Computed values

| Formula | Symmetry | Functional | γ [mJ/(mol K²)] |
|---|---|---|---|
| Ta-Mn-Ni compound Ta₂Mn₃Ni | R-3m, #166 | PBEsol+DMFT | 11.976 |
| In-Hf-Ti compound InHf₂Ti | P4/mmm, #123 | PBEsol+DMFT | 10.928 |
| niobium ruthenium germanide NbRu₄Ge₃ | I4/mmm, #139 | PBEsol+DMFT | 17.256 |
| Mg3NbIr4 | P4/mmm | PBEsol+DMFT | 4.064 |